DFT results

* AgAlGeSe₄ in No. 82: HSE computed band-gap energy 2.49 eV; vs measured: AgAlGeSe4 (phase not stated): optical gap = 2.02 eV (298 K)
* Al2NAs in Pmma: HSE06+D3 computed band-gap energy 0.70 eV
* Au₆As₂O₆SeS in No. 146, fixed Ag₆As₂O₆SeS cell: GGA-PBEsol computed band-gap energy 0.99 eV
* AuF in No. 11: r2SCAN+rVV10 computed band-gap energy 0.00 eV
* double perovskite Sr₂AlTaO₆ in No. 225: HSE computed band-gap energy 5.28 eV
* Fe₂B in No. 140, parallel magnetic moments: HSE computed band-gap energy 0.00 eV; vs measured: Fe2B (I4/mcm): band gap = 0 eV (a metal, no gap)
* HfFe₂B₂ in No. 139, +1.5% equibiaxial strain in (001): PBEsol+SOC computed band-gap energy 0.00 eV
* AlN in No. 160, uniaxial [0001] strain of +0.8%: DSH computed band-gap energy 6.25 eV; vs measured: unstrained AlN (wurtzite, P63mc): band gap = 6.2 eV (298 K)